compound, space group, case, theory, remark, result
rhombohedral NaGe3SbTe5, R3m, -, r²SCAN shifted to the HSE06 gap with spin–orbit coupling, -, theoretical absorption onset energy minus bandgap 0.13 eV; photon energy hν at the 10 per micron onset of direct absorption 1.19 eV; coefficient of direct absorption for 589 nm light 99 per μm; limiting efficiency of a 0.5-micrometre-thick solar cell based on the direct absorption spectrum 25.2 %
hexagonal Au3Cu2Sr, P6/mmm, -, DFT-r2SCAN, -, unscreened Drude plasma energy 6.10 eV; minimum unscreened plasma energy over polarizations 5.56 eV; quasi-static Q_LSPR (−ε1/ε2) at 633 nm 1.2; solar absorptivity of the opaque material 30 %; T_lum (film thickness 10 nm) 43 %; spectral width of the hyperbolic regime 0.00 eV
orthorhombic BeKAs, Pnma, -, DFT-r2SCAN, -, potassium 3p occupation number per atom 6.0; DOS-weighted average of E − E_VBM over occupied K 3p states -14.55 eV; arsenic 4s occupation number per atom 1.4; DOS-weighted average of E − E_VBM over occupied As 4s states -9.95 eV; arsenic 4p occupation number per atom 4.0; DOS-weighted average of E − E_VBM over occupied As 4p states -1.97 eV
C40 MoSi2, -, "vanadium on the Si site, substituted fraction x = 1/18", DFT-HSE06, "doubtful: the moment doesn't fit the electron count, so bands are partly filled on this k-mesh", theoretical gap between the highest occupied and lowest unoccupied levels 0.000 eV; cell spin magnetic moment 1.251 Bohr magnetons; highest spin magnetic moment among all atomic sites 1.573 Bohr magnetons
tetragonal Bi2LaO4Te, P4/mmm, -, DFT-r2SCAN, -, Fermi-level DOS including spin-orbit effects 0.14 per eV per atom
Ca3Sc4O9, R3, -, SevenNet-0+D3(BJ) (machine-learned potential), without LO-TO splitting, highest phonon wavenumber at q = 0 (without LO–TO splitting) 697 cm-1
amorphous La2O3-TiO2-Al2O3 (molar ratio 42.9:49.6:7.5), -, -, r²SCAN with HSE06's shift, a learned potential made the glass, theoretical Tauc gap 4.734 eV; refractive index at 633 nm 2.080
monoclinic C16H28CuN2O2, C2/c, "-2.25% biaxial strain in (100), no Poisson relaxation", vdW-DF-cx, -, total magnetic moment per atom 0.0 μB per atom
(10-10) 4H-MnBaO3 surface, P6_3/mmc, -, r²SCAN+U, -, surface ionisation energy 4.2 eV
tetragonal GdKCs2F6, I4/m, -, DFT-r2SCAN, -, formation energy relative to the convex hull 0.0 meV atom⁻¹; E_coh 4.70 eV per atom; density 4.46 g/cc
orthorhombic Co6Mo2P3, Pmmn, -, DFT-r2SCAN, -, saturation magnetization 0.63 T; Fermi-level spin polarization -54 %
CaAs, P63/mmc, -, r²SCAN+rVV10, -, real permittivity ε′ at 633 nm 2.1; imaginary part of the dielectric function at 633 nm 0.50
triclinic Mn2Ni11O13, P-1, -, r²SCAN+U, -, maximum local magnetic moment 4.14 Bohr magnetons; energy by which FM order is favored over the best competing order -98 meV per magnetic atom
cubic Al5CuSe8, F-43m, -, DFT-r2SCAN, -, mean vibrational wavenumber of the Cu sublattice 127 cm-1; mean vibrational wavenumber of the Al sublattice 267 cm-1; mean vibrational wavenumber of the Se sublattice 159 cm-1
ScRhGaAl4, P4/mmm, -, PET-OMat-S (machine-learned potential), without LO-TO splitting, highest phonon wavenumber at q = 0 (without LO–TO splitting) 353 cm-1
monoclinic MoCoRbCl6, C2, -, r²SCAN+U+rVV10, -, EFG Vzz (Rb) -3.97 ×10²¹ V/m²; rubidium electric field gradient (EFG) asymmetry parameter 0.01; Rb NQCC (absolute value) 12.8 MHz; highest-frequency Rb NQR line 6.40 MHz; EFG Vzz (Co) 8.31 ×10²¹ V/m²; cobalt electric field gradient (EFG) asymmetry parameter 0.08
triclinic Co3Zn2O8, P-1, -, DFT-HSE06, -, theoretical direct band gap 2.17 eV
monoclinic Ni6CoHf2, C2/m, -, r²SCAN with spin–orbit coupling, -, Hf orbital moment for magnetization along [0.31 0 1] -0.003 Bohr magnetons; Co orbital moment for magnetization along [0.31 0 1] 0.076 Bohr magnetons; Co orbital magnetic moment (spin quantization axis along b) 0.087 Bohr magnetons
hexagonal NiBa2, P6_3mc, -, r²SCAN+rVV10, -, (ρλ)_max (worst transport axis) 42.8 ×10⁻¹⁶ Ω m²
rhombohedral NiBaF6, R-3m, -, r²SCAN+U, -, 11 component of the elastic stiffness tensor in Voigt notation 95.8 GPa; 12 component of the elastic stiffness tensor in Voigt notation 40.5 GPa; 13 component of the elastic stiffness tensor in Voigt notation 31.2 GPa; 33 component of the elastic stiffness tensor in Voigt notation 135 GPa; 44 component of the elastic stiffness tensor in Voigt notation 16.8 GPa; 14 component of the elastic stiffness tensor in Voigt notation 2.1 GPa
(100) monoclinic Sc4SeS5 surface, C2/m, "top layer Sc, then 2 S, from the bulk band edges", DFT-r2SCAN, -, surface ionisation energy 5.6 eV
tetragonal Ga8NiSc2, P4/mmm, -, DFT-r2SCAN, -, mean atomic volume 16 Å^3/atom
tetragonal Ni2TaW5, P-4m2, -, DFT-r2SCAN, -, "density 17.01 g/cc; avg. NN distance rNN 2.528 angstrom; a 4.912 angstrom; c 4.926 angstrom; ⟨dNN⟩ (Ta site, 14-fold coordination) 2.861 angstrom"
monoclinic Au3FeO6, C2/m, -, r²SCAN+U, -, total magnetic moment per atom 0.0 μB per atom